Calculated properties

[r²SCAN+U] LaCrO4 (lanthanum chromate(V)) (space group P2_1/c, no. 14), neutral O vacancy, 4e (0.34, 0.61, 0.01), O-rich environment: E_f = 2.6 eV
[HSE06] Ti5O(AsO4)6 (space group P-31c), neutral O vacancy, O-rich: E_f = 1.7 eV
[MS-PBEl] IrCrTi2 (space group P4/mmm, no. 123), neutral Ti-on-Ir antisite, 32-atom supercell, elemental reference states (remark: doubtful: it includes the strain energy of another functional's geometry): E_f = 2.8 eV
[r²SCAN] PbHgSr (space group P6_3mc, no. 186), neutral Hg vacancy, Hg-rich: E_f = 0.6 eV
[r²SCAN] Sc9Te2 (space group Cmc2_1, no. 36), neutral Sc vacancy, 4a position, fractional coordinates 0, 0.18, 0.37, scandium-rich environment: E_f = 1.4 eV
[PET-OMat-S+D3(BJ) (machine-learned potential)] Ga2MgSe2Te2 (space group P1, no. 1), neutral Te vacancy (site 2 of 2), 35-atom supercell, elemental reference states: E_f = 2.1 eV
[r²SCAN] CaSb3 (space group C2/m, no. 12), neutral Sb vacancy (5-fold site), 32-atom host supercell, Sb-rich regime: E_f = 0.8 eV
[r²SCAN] Ni5Co7 (space group Pmm2, no. 25), neutral Co vacancy (site 1 of 5), 36-atom host supercell, Ni-rich regime (remark: doubtful: it includes the strain energy of another functional's geometry): E_f = 1.6 eV
[r²SCAN] VTa9O25 (space group I-4, no. 82), neutral vanadium vacancy, V-rich: E_f = 13.1 eV
[r²SCAN] Mo5NbTi2 (space group I4/mmm, no. 139), neutral Nb-on-Mo antisite (next to 8 Mo), 32-atom supercell, elemental reference states: E_f = 0.1 eV
[r²SCAN] TiHfN2 (space group P4/mmm, no. 123), neutral N vacancy, N-rich: E_f = 3.1 eV
[HSE06+D3(BJ)] AlGa7Se6S2 (space group P3m1, no. 156), neutral Ga vacancy (site 4 of 7), 48-atom supercell, elemental reference states (remark: doubtful: it includes the strain energy of another functional's geometry): E_f = 3.4 eV
[vdW-DF3-opt1] CuGaSnSe4 (space group I-4), neutral Cu-on-Ga antisite, 35-atom cell, from the pure elements (remark: doubtful: it includes the strain energy of another functional's geometry): E_f = 1.6 eV
[SevenNet-0 (machine-learned potential)] Ga3Co3Ge (space group R-3m, no. 166), neutral Co-on-Ga antisite, 28-atom supercell, elemental reference states: E_f = 0.6 eV
[LDA] In4Ga4PSb7 (space group Pm), neutral P-on-Sb antisite (site 4 of 7), 32-atom cell, from the pure elements (remark: doubtful: it includes the strain energy of another functional's geometry): E_f = 0.1 eV
[r²SCAN+rVV10] Tb3Se2 (space group R-3m, no. 166), neutral Se vacancy, Se-rich: E_f = 4.7 eV
[SevenNet-l3i5 (machine-learned potential)] Ga6InP7 (space group Imm2, no. 44), neutral P vacancy (site 4 of 4), 28-atom supercell, elemental reference states: E_f = 1.9 eV
[TM] PtCaP (space group P-3m1, no. 164), neutral Pt vacancy, 54-atom supercell, elemental reference states (remark: doubtful: it includes the strain energy of another functional's geometry): E_f = 1.4 eV
[HSE06] PdCl2 (palladous chloride), neutral Pd vacancy in a sheet, 36-atom host supercell, Pd-rich regime: E_f = 3.3 eV
[r²SCAN+rVV10] Bi6AgS9 (space group C2/m, no. 12), neutral Bi vacancy, 4i, frac. coords. 0.35 0 0.43, μ_Bi at the Bi-rich limit: E_f = -0.8 eV
[SevenNet-l3i5 (machine-learned potential)] Y5SbBi4 (space group Immm, no. 71), neutral H at an interstitial site, 30-atom supercell, elemental reference states: E_f = 0.2 eV
[HSE06] Sr2Pd4GeBi3 (space group P-4m2, no. 115), neutral Pd-on-Bi antisite (5-fold site), 30-atom supercell, elemental reference states (remark: doubtful: it includes the strain energy of another functional's geometry): E_f = 1.6 eV
[r²SCAN] Nb3Mo4 (space group R3m), neutral Nb vacancy (site 2 of 3), 28-atom cell, Mo-rich (remark: doubtful): E_f = 3.4 eV
[TPSS] Ba8Bi5Se (space group I-4), neutral Ba interstitial, 28-atom cell, from the pure elements (remark: doubtful: it includes the strain energy of another functional's geometry): E_f = 0.0 eV
[r²SCAN] ZnHgSe2 (space group Pmn2_1, no. 31), neutral Se vacancy (next to 3 Hg and 1 Zn), 32-atom supercell, elemental reference states: E_f = 1.7 eV